## Pnnm FeP2(001) on C2/c Nb2O5(100)
r²SCAN+rVV10 with HSE06 band edges results
valence offset (film less substrate): 2.68 eV
conduction offset (film less substrate): 0.19 eV

## tetragonal NaMgAs(001) deposited on cubic HfO₂(111)
r²SCAN+rVV10 with HSE06 band edges results
valence offset (film less substrate): 4.55 eV
conduction offset (film less substrate): 0.869 eV

## tetragonal CuAlSe₂(110) deposited on cubic Si(110)
HSE06 hybrid DFT results
remark: not checked against measurements
valence offset (film less substrate): -0.74 eV